DFT results

WMoTeSe$_3$ [P$\bar{6}$m2] (T = 300 K) was studied in r2SCAN+rVV10, where its wavenumber below which modes carry 50% of the heat in a polycrystal with 100 nm grains equals 81 cm⁻¹ and its wavenumber below which modes carry 90% of the heat in a polycrystal with 100 nm grains equals 124 cm⁻¹.
Within DFT (r2SCAN), Ba2Hf7O16 [R-3] (at 300 K) is found to have a wavenumber below which modes carry 50% of the heat in a polycrystal with 100 nm grains of 70 cm⁻¹ and a wavenumber below which modes carry 90% of the heat in a polycrystal with 100 nm grains of 191 cm⁻¹.